We ran MS2 on Na2SiO3 in Cmc21 and found that its cell volume V (24 atoms) is 305.3 Å³. When cryolite-type potassium hexafluoroyttrate in P21/c, no. 14 is calculated with RPBE, the cell volume V (20 atoms) is 420.8 Å³. We ran PBE on PrNi12C6 in R-3m and found that its cell volume V (hexagonal axes, Z = 3) is 567.1 Å³ and its volume per atom is 9.950 Å³. We ran r2SCAN+rVV10 on Cs2K3H5 in C2/m, no. 12 and found that its cell volume V (20 atoms) is 519.2 Å³.